Computed values

## triclinic manganese scandium vanadium oxide MnSc$_2$VO$_6$ in P1, No. 1
r2SCAN+U results
hole mass along an axis tilted 2° from [1$\bar{1}$$\bar{1}$]: 2.3 m0
hole mass along an axis tilted 14° from [11$\bar{1}$]: 25 m0
hole mass along an axis tilted 18° from [1$\bar{1}$1]: 47 m0

## monoclinic BNa$_3$O$_8$P$_2$ in C2/c, No. 15
r2SCAN results
effective mass of holes at 4° to the a-axis: 6.3 m0
hole effective mass along the b axis: 8.3 m0

## K6U2Mo4O21 in P-1
r2SCAN results
a-axis hole mass m$_h$,a: 5.0 m0

## RbTlCeF6 in P42nm
r2SCAN results
effective hole mass parallel to the ab plane: 11 m0

## C24H30S2Se4 in P-1
r2SCAN+rVV10 results
hole mass along an axis tilted 10° from [101]: 0.92 m0
hole mass along an axis tilted 19° from [10$\bar{1}$]: 1.8 m0
effective mass of holes at 6° to the b-axis: 4.9 m0

## RbTiVS4 in Cm
r2SCAN results
hole effective mass along the b axis: 0.72 m0
m$_h$* (2° from c): 2.7 m0
hole effective mass at 2° from the normal to the bc plane: 13 m0

## triclinic strontium cadmium zinc fluoride SrCd$_2$ZnF$_8$ in P$\bar{1}$, No. 2
r2SCAN results
hole mass along an axis tilted 22° from [1$\bar{1}$0]: 6.5 m0
hole mass along an axis tilted 24° from [110]: 7.5 m0
hole mass along an axis tilted 19° from [111]: 15 m0

## monoclinic sodium indium bromide NaIn$_5$Br$_6$ in C2/m, No. 12
r2SCAN+rVV10 results
hole effective mass along the b axis: 0.29 m0
hole mass along an axis tilted 4° from [10$\bar{1}$]: 0.34 m0
hole mass along an axis tilted 6° from [101]: 0.86 m0

## trigonal potassium lanthanum magnesium bromide KLaMgBr$_6$ in P$\bar{3}$1c, No. 163
r2SCAN+rVV10 results
effective hole mass parallel to the ab plane: 15 m0
m$_h$* (∥ c): 2.4 m0

## monoclinic Zr$_2$PdPtSn$_2$ intermetallic in Pm, No. 6
r2SCAN results
hole effective mass along the b axis: 0.79 m0
effective mass of holes at 2° to the a-axis: 0.80 m0
hole effective mass m$_h$* at 2° from the (001) normal: 0.87 m0

## monoclinic GeI$_8$In$_2$ in C2/m, No. 12
r2SCAN+rVV10 results
hole effective mass along the b axis: 1.2 m0
hole mass along an axis tilted 4° from [10$\bar{1}$]: 1.5 m0
hole effective mass m$_h$* at 29° from the (001) normal: 1.7 m0

## tetragonal CdNa$_2$S$_4$Si in I$\bar{4}$, No. 82
r2SCAN results
effective hole mass parallel to the ab plane: 1.6 m0
m$_h$* (∥ c): 1.9 m0

## monoclinic cesium sodium thallium iodide Cs$_2$NaTlI$_4$ in P2/m, No. 10
r2SCAN+rVV10 results
effective mass of holes at 2° to the a-axis: 1.0 m0
hole effective mass along the b axis: 2.4 m0
hole effective mass m$_h$* at 2° from the (001) normal: 3.1 m0

## CsNpPuO6 in C2/m
r2SCAN results
effective mass of holes at 2° to the a-axis: 3.8 m0
hole effective mass along the b axis: 5.0 m0
hole effective mass m$_h$* at 2° from the (001) normal: 12 m0

## monoclinic indium vanadium oxide InV$_3$O$_9$ in C2/c, No. 15
r2SCAN results
hole effective mass at 20° from the normal to the bc plane: 6.4 m0
m$_h$* (20° from c): 15 m0
hole effective mass along the b axis: 22 m0

## monoclinic KRbS$_2$SeV in C2/m, No. 12
r2SCAN+rVV10 results
hole effective mass along the b axis: 1.4 m0
m$_h$* (3° from c): 35 m0